| Compound | Symmetry | Functional | Result |
|---|---|---|---|
| BaCuSb | I4₁md | r²SCAN+rVV10 | number of electrons in occupied 5p states per Sb atom 4.6; band center ε_5p − E_VBM of occupied Sb states -2.07 eV |
| Y₂Pd₃AuGa₄ | P-4m2 | DFT-r2SCAN | number of electrons in occupied 4s states per Ga atom 1.2; Ga 4s-band center vs. E_F (occupied states) -6.80 eV; number of electrons in occupied 4p states per Ga atom 2.3; Ga 4p-band center vs. E_F (occupied states) -3.01 eV |
| Rb₃Cr₂Cl₇ | I4/mmm | r²SCAN+U+rVV10 | number of electrons in occupied 4p states per Rb atom 6.0; Rb 4p-band center vs. E_F (occupied states) -11.29 eV; number of electrons in occupied 3d states per Cr atom 4.6; Cr 3d-band center vs. E_F (occupied states) -2.55 eV; number of electrons in occupied 3p states per Cl atom 5.6; Cl 3p-band center vs. E_F (occupied states) -4.22 eV |
| ScCoPtSn | F-43m | DFT-r2SCAN | number of electrons in occupied 5s states per Sn atom 1.4; Sn 5s-band center vs. E_F (occupied states) -8.87 eV; number of electrons in occupied 5p states per Sn atom 3.2; Sn 5p-band center vs. E_F (occupied states) -4.16 eV |
| Cs₂KTlAs₂ | Ibam | r²SCAN+rVV10 | number of electrons in occupied 5p states per Cs atom 5.9; band center ε_5p − E_VBM of occupied Cs states -9.55 eV; number of electrons in occupied 3p states per K atom 6.0; band center ε_3p − E_VBM of occupied K states -14.51 eV; number of electrons in occupied 6s states per Tl atom 1.3; band center ε_6s − E_VBM of occupied Tl states -5.95 eV |
| TiNb₂Al₂ | P4/mbm | DFT-r2SCAN | number of electrons in occupied 3d states per Ti atom 2.7; Ti 3d-band center vs. E_F (occupied states) -0.99 eV; number of electrons in occupied 4d states per Nb atom 4.5; Nb 4d-band center vs. E_F (occupied states) -1.54 eV; number of electrons in occupied 3p states per Al atom 2.2; Al 3p-band center vs. E_F (occupied states) -2.31 eV |
| CePaN₂Te | I4mm | DFT-r2SCAN | number of electrons in occupied 5p states per Te atom 4.5; band center ε_5p − E_VBM of occupied Te states -3.14 eV |
| LaPd₄As₃ | P4/mmm | DFT-r2SCAN | number of electrons in occupied 4s states per As atom 1.6; As 4s-band center vs. E_F (occupied states) -11.85 eV; number of electrons in occupied 4p states per As atom 3.5; As 4p-band center vs. E_F (occupied states) -4.33 eV |